| Formula | Symmetry | System | Functional | Remark | Result |
|---|---|---|---|---|---|
| Zn3Au2Ir | #65 | - | r²SCAN | - | states at the Fermi level per eV per atom of its element (Ir 5d) 0.36; states at the Fermi level per eV per atom of its element (Au 5d) 0.059; states at the Fermi level per eV per atom of its element (Zn 3d) 0.009 |
| monoclinic HfO2 | P21/c | interstitial H next to interstitial H | HSE06 | - | binding energy (positive if they attract) (Fermi level at the host's own trapped hole's level) -0.15 eV; binding energy (positive if they attract) (Fermi level at mid-gap) -0.15 eV; binding energy (positive if they attract) (Fermi level at the conduction band's bottom) -0.09 eV; binding energy (positive if they attract) (between neutral defects) 3.82 eV |
| AgScBa2O4 | #123 | cadmium-for-scandium substitution (Cd_Sc), 1 out of 4 | HSE06 | doubtful: it includes the strain energy of another functional's geometry | substitution energy 9.09 eV |
| Cd2SeTe | #129 | +3% uniaxial deformation along [100] | HSE06 | - | density of states within about 0.2 eV of the Fermi level 0.110 states/eV per atom |
| Ba2EuPaO6 | P21/c | - | r²SCAN | - | nearest neighbours (Pa–O) 2.18 Å; nearest neighbours (Eu–O) 2.32 Å; nearest neighbours (Ba–O) 2.69 Å |
| CrNbSi | #189 | - | r²SCAN | - | volume 14.7 Å³ per atom |
| W2SiC | #44 | - | OFR2 | - | volume 12.7 Å³ per atom |
| AlGaIn2P4 | #17 | - | r2SCAN+rVV10 | - | bulk modulus 80 GPa |